Computed values

crystal; space group; theory; result
Al2Sr3O6; P2_1; r2SCAN+rVV10; "volume of the conventional unit cell 372.0 Å³; number of atoms in the cell 22"
WTeO5; Pc; DFT (r2SCAN); unit cell volume (Z = 2) 201.6 Å³
Pt5Ag; C2/m; HSE03; unit cell volume (12 atoms) 185.4 Å³
Ni2AuGe; Fm-3m; revPBE; unit cell volume (16 atoms) 220.0 Å³
ZrScP; Pnma; DFT (r2SCAN); volume of the unit cell (Z = 4) 219.1 Å³
ZnCdRb2Cl6; R-3; r2SCAN+rVV10; cell volume (hexagonal axes, 30 atoms) 764.7 Å³
Al2Fe5Cr; I4/mmm; PET-OMat-S (machine-learned potential); "unit cell volume 181.6 Å³; number of formula units Z 2"
AuNa2Rb3Sb2; R-3m; DFT (r2SCAN); volume of the unit cell (hexagonal axes, 24 atoms) 825.2 Å³
Sr2AgAu3Al6; P-6m2; MS-PBEl; unit-cell volume (12 atoms) 241.8 Å³
NiVSi; Pnma; DFT (r2SCAN); "volume of the conventional unit cell 143.5 Å³; number of formula units Z 4; volume per atom 11.96 Å³"
Sn2Si5C; I-4; GFN1-xTB (tight binding); unit cell volume (16 atoms) 323.9 Å³
m-HfO2; -; AM05; "unit cell volume 136.7 Å³; number of atoms in the cell 12"